Simulation summary

Formula & Space group & Theory & Unit cell volume (56 atoms) [Å³] \\
\hline
Sm2MgS4 & Fd-3m & r2SCAN+rVV10 & 1440 \\